PBEsol predicts that Ni₂SrAs₂ (I4/mmm, No. 139) has a density of states within about 0.2 eV of the Fermi energy of 0.549 states/eV per atom.
r2SCAN+SOC predicts that Hf₂BaAs₂ (I4/mmm, No. 139) has a density of states within about 0.2 eV of the Fermi energy of 0.665 states/eV per atom.
SCAN predicts that Ga₂Ag₃Sr (P6/mmm, No. 191) (at the lattice parameters of SrPt₃Ga₂) has a density of states within about 0.2 eV of the Fermi energy of 0.470 states/eV per atom.
r2SCAN predicts that Ga₃Fe₄Si (Im3̄m, No. 229) has a density of states within about 0.2 eV of the Fermi energy of 0.830 states/eV per atom, a spin polarisation near the Fermi level of -60.20 % and a maximum spin magnetic moment on a single atom of 2.116 Bohr magnetons.